wurtzite BP (#186), substitutional nitrogen on the phosphorus site (NP), under the most favorable growth conditions for the defect / r²SCAN with HSE06 band edges / energy of defect formation with the Fermi level at the gap centre 3.23 eV
In3AsSe6 (#2), missing selenium atom (VSe), 2i site at (0.26, 0.95, 0.09), under the growth conditions most favorable for the defect / r²SCAN+rVV10 with HSE06 band edges (remark: further charges may be stable) / energy of defect formation with the Fermi level at the gap centre 1.20 eV
Cu2HgSiTeS3 (#8), substitutional aluminum on the silicon site (AlSi), under the most favorable growth conditions for the defect / r²SCAN with HSE06 band edges (remark: further charges may be stable) / energy of defect formation with the Fermi level at the gap centre 0.62 eV
PbB4O7 (#31), native boron interstitial (B_i), under the most favorable growth conditions for the defect / r²SCAN with HSE06 band edges (remark: further charges may be stable) / energy of defect formation with the Fermi level at the gap centre 3.21 eV
ordered In1.5Ga0.5O3 (#148), substitutional cerium on the indium site (CeIn), under the most favorable growth conditions for the defect / r²SCAN with HSE06 band edges (remark: further charges may be stable) / energy of defect formation with the Fermi level at the gap centre -0.60 eV
ZB GaAs, substitutional tellurium on the arsenic site (TeAs), under the most favorable growth conditions for the defect / r²SCAN with HSE06 band edges (remark: further charges may be stable) / energy of defect formation with the Fermi level at the gap centre 0.47 eV
ordered W0.875Mo0.125Se2 (#187), tungsten-on-molybdenum antisite (WMo), under the most favorable growth conditions for the defect / r²SCAN+rVV10 with HSE06 band edges / energy of defect formation with the Fermi level at the gap centre 0.02 eV
Cs2GeCl6 (#225), native cesium interstitial (Cs_i), under the most favorable growth conditions for the defect / r²SCAN+rVV10 with HSE06 band edges (remark: further charges may be stable) / energy of defect formation with the Fermi level at the gap centre 0.99 eV
WSeS (P-3m1), S on Se's site, in the growth that favours it most / r²SCAN+rVV10 with HSE06 band edges / energy of defect formation with the Fermi level at the gap centre -0.06 eV
Pt2SnS6 (C2/m), Cr on Sn's site, in the growth that favours it most / r²SCAN+rVV10 with HSE06 band edges (remark: further charges may be stable) / energy of defect formation with the Fermi level at the gap centre 0.46 eV
Sc2SeS2 (#71), substitutional zirconium on the scandium site (ZrSc), under the most favorable growth conditions for the defect / r²SCAN with HSE06 band edges / energy of defect formation with the Fermi level at the gap centre -0.37 eV
Cu2MgSiSeS3 (Cm), Al on Si's site, in the growth that favours it most / r²SCAN with HSE06 band edges / energy of defect formation with the Fermi level at the gap centre -0.03 eV
orthorhombic MgSiO3 perovskite, interstitial hydrogen atom (H_i), under the most favorable growth conditions for the defect / r²SCAN with HSE06 band edges / energy of defect formation with the Fermi level at the gap centre 2.47 eV
K2ZrGe2O7 (#15), substitutional nitrogen on the oxygen site (NO), at (0, 0.14, 0.25), Wyckoff 4e, for the growth condition that minimizes the defect's E_f / r²SCAN with HSE06 band edges (remark: further charges may be stable) / energy of defect formation with the Fermi level at the gap centre 2.14 eV
Ge4Se9 (#29), substitutional phosphorus on the selenium site (PSe), 4a site at x = 0.18, y = 0.54, z = 0.81, growth conditions giving the lowest defect formation energy / r²SCAN+rVV10 with HSE06 band edges / energy of defect formation with the Fermi level at the gap centre 1.30 eV
ZnAl10O16 (#160), missing aluminum atom (VAl), 3a site at x = 0, y = 0, z = 0.62, growth conditions giving the lowest defect formation energy / r²SCAN with HSE06 band edges / energy of defect formation with the Fermi level at the gap centre 1.18 eV
orthorhombic Ca3AsN, native calcium interstitial (Ca_i), under the most favorable growth conditions for the defect / r²SCAN with HSE06 band edges (remark: further charges may be stable) / energy of defect formation with the Fermi level at the gap centre 2.33 eV
Cu2ZnSiTe2S2 (#5), substitutional aluminum on the silicon site (AlSi), under the most favorable growth conditions for the defect / r²SCAN with HSE06 band edges / energy of defect formation with the Fermi level at the gap centre 0.17 eV
K2ThSeS2 (C2/m), Nb on Th's site, in the growth that favours it most / r²SCAN+rVV10 with HSE06 band edges / energy of defect formation with the Fermi level at the gap centre 1.33 eV
ordered AlAs0.5P0.5 (#115), native arsenic interstitial (As_i), under the most favorable growth conditions for the defect / r²SCAN with HSE06 band edges (remark: further charges may be stable) / energy of defect formation with the Fermi level at the gap centre 3.51 eV
β-Li3PO4 (#31), substitutional nitrogen on the oxygen site (NO), 4b (0.21 0.69 0.4), allowed μi giving the lowest defect E_form / r²SCAN with HSE06 band edges / energy of defect formation with the Fermi level at the gap centre 1.57 eV
ordered Cd0.5Zn0.5Se (#122), native cadmium interstitial (Cd_i), under the most favorable growth conditions for the defect / r²SCAN+rVV10 with HSE06 band edges (remark: further charges may be stable) / energy of defect formation with the Fermi level at the gap centre 1.35 eV